NH4Na2I3 in I-42m, #121 by r2SCAN => optical permittivity ε_opt 3.06
2H-NaTaS2 by r2SCAN => optical permittivity ε_opt 10.12, min. optical phonon freq. (Γ point) 44 cm⁻¹, highest Γ-point phonon frequency including LO–TO splitting 395 cm⁻¹
SrRe2O8 in P4/nbm, #125 by r2SCAN => optical permittivity ε_opt 2.37, min. optical phonon freq. (Γ point) -63 cm⁻¹, highest Γ-point phonon frequency including LO–TO splitting 1030 cm⁻¹
Ba3I5Cl in Amm2, #38 by r2SCAN => optical permittivity ε_opt 3.94
K2Sc2GeSe5 in R3m, #160 by r2SCAN => optical permittivity ε_opt 7.08
Pb4MgIn2O8 in P-1, #2 by r2SCAN => optical permittivity ε_opt 5.56, min. optical phonon freq. (Γ point) 47 cm⁻¹, highest Γ-point phonon frequency including LO–TO splitting 596 cm⁻¹
TlAuCl4 in I41/a, #88 by r2SCAN => optical permittivity ε_opt 4.64
Mg3Si6P8 in P4332, #212 by r2SCAN => optical permittivity ε_opt 8.20
CsSrTeCl in P4/nmm, #129 by r2SCAN => optical permittivity ε_opt 3.76
KCO2(NO3) in P1, #1 by r2SCAN => optical permittivity ε_opt 1.98, min. optical phonon freq. (Γ point) 43 cm⁻¹, highest Γ-point phonon frequency including LO–TO splitting 2412 cm⁻¹
MgPH in C2, #5 by r2SCAN => optical permittivity ε_opt 5.28, min. optical phonon freq. (Γ point) 87 cm⁻¹, highest Γ-point phonon frequency including LO–TO splitting 2389 cm⁻¹, average polar-mode frequency ⟨ω⟩ 184 cm⁻¹
ScAlSe3 in R3m, #160 by r2SCAN => optical permittivity ε_opt 6.58
AcTaO4 in Cmc21, #36 by r2SCAN => optical permittivity ε_opt 4.53, min. optical phonon freq. (Γ point) 37 cm⁻¹, highest Γ-point phonon frequency including LO–TO splitting 824 cm⁻¹, average polar-mode frequency ⟨ω⟩ 85 cm⁻¹
Cu2ZnSiTe4 in Pmn21, #31 by r2SCAN => optical permittivity ε_opt 10.20, min. optical phonon freq. (Γ point) 40 cm⁻¹, highest Γ-point phonon frequency including LO–TO splitting 357 cm⁻¹
GeIBr in Pnma, #62 by r2SCAN => optical permittivity ε_opt 6.80
LiBeSb in F-43m, #216 by HSE06 => optical permittivity ε_opt 11.19, min. optical phonon freq. (Γ point) 295 cm⁻¹, highest Γ-point phonon frequency including LO–TO splitting 469 cm⁻¹